Calculated properties

rhombohedral SnHgSe2 in R3m; GLLB-SC; hole mass (harmonic mean over directions): 0.351 m_e